- triclinic F11 Li1 O1 V4 (space group P1): r2SCAN+U volume 11.9 Å³ per atom
- monoclinic bismuth platinum fluoride (BiPtF7) (space group P2_1/c): r2SCAN elastic constant (C46) -18.0 GPa
- tetragonal NbPd9Ag2 intermetallic (space group P4/mmm), palladium-site gold (site 1 of 4), sublattice concentration 1/18: PBEsol substitution energy 0.37 eV
- perovskite zinc metagermanate (0 0 1) surface (space group Pnma), 7.5 Å thin film: HSEsol surface ionization energy 8.13 eV
- Al0.53Si0.47O1.372N0.242 glass: r2SCAN with HSE06's shift (remark: a learned potential made the glass) calculated Tauc gap 5.646 eV, refractive index at 633 nm 1.666
- tetragonal VRh6Sn intermetallic (space group P4/mmm): r2SCAN unscreened plasma energy of free electrons 4.54 eV, least unscreened plasma energy over polarisations 3.74 eV, lowest plasmon 21.28 eV, plasmonic quality −ε1/ε2 at 633 nm 0.31, sunlight absorbed by an opaque piece 29 %, daylight through a 10 nm film 9 %
- tetragonal Y6MgIn intermetallic (space group P4/mmm): r2SCAN permittivity at 633 nm (ε1) -6.7, permittivity at 633 nm (ε2) 13
- monoclinic As2 Se1 Sn6 Te3 (space group C2/m): r2SCAN+rVV10 elastic constant (C44) 42.4 GPa, elastic constant (C55) 20.9 GPa, elastic constant (C66) 16.6 GPa, elastic constant (C15) 12.3 GPa, elastic constant (C25) -7.3 GPa, elastic constant (C35) -6.7 GPa